Formula; Space group; Method; Result
Ta4AlSiC2; P-6m2; DFT-r2SCAN; main component Vzz of the EFG tensor at C 0.01 ×10²¹ V/m²
Cs2Hg2I4Br2·H2O; Pc; r2SCAN+rVV10 shifted to the HSE06 gap; "direct absorption onset at α = 1 μm⁻¹ 2.95 eV; calculated excess of the optical onset over the energy gap 0.11 eV; direct absorption onset at α = 10 μm⁻¹ 3.49 eV; optical absorption coefficient for vertical transitions at a wavelength of 589 nm 0.00 per μm; ideal solar conversion efficiency of a 0.5 micron thick PV cell without phonon-assisted absorption 5.1 %"
Rb₂Y₂US₆; C2/m; r2SCAN+rVV10 shifted to the HSE06 gap; "direct absorption onset at α = 1 μm⁻¹ 2.88 eV; calculated excess of the optical onset over the energy gap 0.04 eV; direct absorption onset at α = 10 μm⁻¹ 4.61 eV; optical absorption coefficient for vertical transitions at a wavelength of 589 nm 0.00 per μm; ideal solar conversion efficiency of a 0.5 micron thick PV cell without phonon-assisted absorption 3.0 %"
Rh₃Tl₂S₂; R3̄m; r2SCAN+rVV10; "calculated density 10.03 g/cm³; energy above the convex hull of competing phases -27 meV per atom; E_coh per atom 4.43 eV atom⁻¹; density of states at the Fermi energy 0.56 per eV per atom"